First-principles data

Within r²SCAN+U, the (110) face of BiMnGeO5 in C2/c (O termination above GeO) is found to have an on-site magnetic moment μ of the outermost Mn atoms of 3.31 Bohr magnetons.
The (001) surface of MoFe2B4 in Immm (ending in Fe over B) was studied in DFT-r2SCAN, where its on-site magnetic moment μ of the outermost Fe atoms equals 2.28 Bohr magnetons.
Within r²SCAN+U, the (11-1) face of ZnGa2VO6 in C2/c (ZnO termination above Ga) is found to have an on-site magnetic moment μ of the outermost V atoms of 0.73 Bohr magnetons.
Within r²SCAN+U, the (10-14) face of MnSn(BO3)2 in R-3 (O termination above O and MnSnB2O2) is found to have an on-site magnetic moment μ of the outermost Mn atoms of 4.11 Bohr magnetons.
The (010) face of Co3Al2Si3 in P-1 (Si termination above Al) was studied in DFT-r2SCAN, where its on-site magnetic moment μ of the outermost Co atoms equals 0.02 Bohr magnetons.
The (101) face of tetragonal Mn3Ge (half a layer of Mn termination above Mn and Ge) was studied in DFT-r2SCAN, where its on-site magnetic moment μ of the outermost Mn atoms equals 4.11 Bohr magnetons.
Within DFT-r2SCAN, the (111) face of cubic Sc3In (Sc3In termination above Sc3In) is found to have an on-site magnetic moment μ of the outermost Sc atoms of 0.62 Bohr magnetons.
Within r²SCAN+U, the (001) face of monoclinic Sr2CoWO6 (half a layer of Sr termination above O) is found to have an on-site magnetic moment μ of the outermost Co atoms of 2.53 Bohr magnetons.
The (0001) face of Co3Ga4 in R-3m (Ga termination above Co) was studied in DFT-r2SCAN, where its on-site magnetic moment μ of the outermost Co atoms equals 0.88 Bohr magnetons.
Within DFT-r2SCAN, the (10-10) surface of Zr2Fe3Si in P63/mmc (ending in Zr2Fe over 2 Fe) is found to have an on-site magnetic moment μ of the outermost Fe atoms of 2.90 Bohr magnetons and an on-site magnetic moment μ of the outermost Zr atoms of 0.55 Bohr magnetons.
The (010) face of Cs2MnSnTe4 in Fddd (2 Te termination above Cs2MnSn) was studied in r²SCAN+rVV10, where its on-site magnetic moment μ of the outermost Mn atoms equals 4.36 Bohr magnetons.
Within r²SCAN+U, the (10-14) face of LaCrO3 in R-3c (O termination above LaCrO) is found to have an on-site magnetic moment μ of the outermost Cr atoms of 2.27 Bohr magnetons.
Within DFT-r2SCAN, the (110) surface of Y4CrOS6 in Pmn21 (ending in half a plane of Cr over 2 S) is found to have an on-site magnetic moment μ of the outermost Cr atoms of 3.34 Bohr magnetons.
The (10-11) surface of C14 MgCo2 in P63/mmc (ending in half a plane of Co over MgCo) was studied in DFT-r2SCAN, where its on-site magnetic moment μ of the outermost Co atoms equals 1.97 Bohr magnetons.
Within r²SCAN+rVV10, the (210) face of pyrite-type MnTe2 (half a layer of Mn termination above Te) is found to have an on-site magnetic moment μ of the outermost Mn atoms of 4.13 Bohr magnetons.
The (11-1) face of BaCrF6 in C2/m (2 F termination above BaCrF2) was studied in r²SCAN+U, where its on-site magnetic moment μ of the outermost Cr atoms equals 1.60 Bohr magnetons.
The (001) face of Ta2VF12 in P-1 (F termination above F, F and Ta) was studied in r²SCAN+U+rVV10, where its on-site magnetic moment μ of the outermost V atoms equals 2.25 Bohr magnetons.
The (100) surface of Mn3CoAl4 in P4/mmm (ending in half a plane of Al over Mn3Co) was studied in DFT-r2SCAN, where its on-site magnetic moment μ of the outermost Co atoms equals 0.97 Bohr magnetons.
The (100) face of Eu2CdAs2 in Cmc21 (Eu2CdAs2 termination above Eu2CdAs2) was studied in r²SCAN+rVV10, where its on-site magnetic moment μ of the outermost Eu atoms equals 6.87 Bohr magnetons.
Within r²SCAN+U, the (11-22) face of SrCoRuO6 in P312 (O termination above 2 O) is found to have an on-site magnetic moment μ of the outermost Ru atoms of 0.25 Bohr magnetons.
The (100) face of CuAlO(AsO4) in P21/c (Cu termination above O) was studied in DFT-r2SCAN, where its on-site magnetic moment μ of the outermost Cu atoms equals 0.66 Bohr magnetons.
The (01-12) face of NiIr2F9 in P321 (half a layer of NiF termination above F) was studied in DFT-r2SCAN, where its on-site magnetic moment μ of the outermost Ni atoms equals 1.65 Bohr magnetons.
Within DFT-r2SCAN, the (010) face of CaAgGe2O6 in C2/c (2 O termination above Ag) is found to have an on-site magnetic moment μ of the outermost Ag atoms of 0.31 Bohr magnetons.
Within DFT-r2SCAN, the (101) surface of UCu2Si2 in I4/mmm (ending in half a plane of U over Cu) is found to have an on-site magnetic moment μ of the outermost U atoms of 2.62 Bohr magnetons.
Within r²SCAN+U, the (001) face of CaMnO3 in Pnma (2 O termination above O) is found to have an on-site magnetic moment μ of the outermost Mn atoms of 2.34 Bohr magnetons.
The (100) face of SmVO3 in Pnma (2 O termination above Sm) was studied in r²SCAN+U (remark: 4f moments left out), where its on-site magnetic moment μ of the outermost V atoms equals 1.38 Bohr magnetons.
Within r²SCAN+U, the (010) face of Ca2CrVO7 in Cm (Ca termination above 2 O) is found to have an on-site magnetic moment μ of the outermost Cr atoms of 0.74 Bohr magnetons.
Within DFT-r2SCAN, the (021) surface of MnCo6Al5 in Cmmm (ending in half a plane of Al over Co, Al, Co, Al, Co and Mn) is found to have an on-site magnetic moment μ of the outermost Mn atoms of 3.22 Bohr magnetons.